{"compound": "Ga2Sn", "space_group": "I4/mmm, No. 139", "method": "r2SCAN meta-GGA", "field gradient Vzz (Ga) [×10²¹ V/m²]": -1.09, "field gradient's asymmetry (Ga)": 0.00, "quadrupole coupling size (Ga) [MHz]": 4.52, "highest NQR line (Ga) [MHz]": 2.26, "field gradient Vzz (Sn) [×10²¹ V/m²]": -1.29, "field gradient's asymmetry (Sn)": 0.00}
{"compound": "Rh2WO6", "space_group": "P42/mnm", "method": "r2SCAN meta-GGA", "remark": "has imaginary modes", "most imaginary phonon frequency [cm-1]": -74}
{"compound": "In2AlAsP2", "space_group": "P21", "method": "r²SCAN+rVV10", "net magnetic moment [μB per atom]": 0.00}
{"compound": "LaAg2Al2", "space_group": "I4/mmm", "system": "-1.5% biaxial strain in the (110) plane", "method": "DFT-LDA", "density of states within about 0.2 eV of the Fermi level [states/eV per atom]": 0.599, "energy relative to the unstrained cell [meV/atom]": 3.351, "mean in-plane stress, positive in tension [GPa]": -1.779}
{"compound": "Na2FeGeS4", "space_group": "I-4, No. 82", "method": "r2SCAN meta-GGA", "site moments (Fe) [μB]": 3.30, "site moments (S) [μB]": 0.06}
{"compound": "Sc6AlN7", "space_group": "R-3, No. 148", "system": "carbon incorporated on the nitrogen sublattice (next to 6 Sc), sublattice concentration 1/14", "method": "MACE-MPA-0+D3(BJ) (machine-learned potential)", "substitution energy [eV]": 3.79}
{"compound": "Cu7Cd", "space_group": "Fm-3m, No. 225", "method": "SevenNet-0 (machine-learned potential)", "remark": "without LO-TO splitting", "highest zone-center phonon frequency [cm⁻¹]": 245}
{"compound": "La6IrPd5", "space_group": "Immm, No. 71", "method": "r2SCAN meta-GGA", "formation energy [eV per atom]": -0.77}
{"compound": "BiPd2O4", "space_group": "P-1, No. 2", "method": "HSE06+SOC", "undoped conductivity over relaxation time (300 K) [×10¹⁸ per Ω m s]": 0.00042, "undoped conductivity over relaxation time (600 K) [×10¹⁸ per Ω m s]": 0.15, "undoped conductivity over relaxation time (900 K) [×10¹⁸ per Ω m s]": 1.2}
{"compound": "C22H24N4O4Zn", "space_group": "P-1", "method": "r²SCAN+rVV10 shifted to the HSE06 gap", "refractive index at long wavelengths": 1.81, "electronic permittivity": 3.26, "refractive index at 589 nm": 1.89, "birefringence at long wavelengths": 0.426, "birefringence at 589 nm": 0.545, "Abbe number": 11}
{"compound": "Cu2ZnSnS4(001) with an AlAs(100) overlayer, lattice match 2", "method": "r²SCAN+rVV10", "work of separation [J/m²]": 2.41, "shortest distance across [Å]": 2.24, "interface dipole [eV]": 0.159}
{"compound": "PrBr3(10-10) with a NiAl(110) overlayer", "method": "r²SCAN+rVV10", "shortest distance across [Å]": 2.88, "interface dipole [eV]": 0.54}
{"compound": "BaSi6ON8", "space_group": "Imm2", "system": "electrons", "method": "r²SCAN+SOC", "highest power factor over relaxation time (300 K) [×10¹⁰ W/(m K² s)]": 19, "highest power factor over relaxation time (600 K) [×10¹⁰ W/(m K² s)]": 39, "highest power factor over relaxation time (900 K) [×10¹⁰ W/(m K² s)]": 48}
{"compound": "Nb5Si3B", "space_group": "P6_3/mcm, No. 193", "system": "neutral missing boron atom, under boron-rich conditions", "method": "r2SCAN meta-GGA", "unrelaxed formation energy [eV]": 0.89, "change of net moment [μB]": 0.0}
{"compound": "SrLaO2At", "space_group": "P2_1/m, No. 11", "method": "r²SCAN+rVV10", "energy above hull [meV/atom]": 0.0, "density [g/cm³]": 5.89, "formation energy with spin-orbit coupling [eV/atom]": -2.969}
{"compound": "CsIn2ClBr2", "space_group": "I4/mmm, No. 139", "method": "WC", "calculated band gap [eV]": 2.00}